{"formula": "Pd2B", "sg": "Pnnm", "xc": "phonons alone in r2SCAN, at 300 K", "electron MFP at 300 K [nm]": 11.7, "phonon contribution to the electrical resistivity at 300 K [μΩ·cm]": 11.20}